DFT results

r2SCAN predicts that In3NaS5 (Pbam) has a slope of Eg versus pressure of 58.4 meV/GPa, a calculated bandgap volume deformation potential αV of -3.33 eV, a calculated volume deformation potential of the minimum direct band gap of -3.73 eV and a modulus of hydrostatic compression of 57.0 GPa.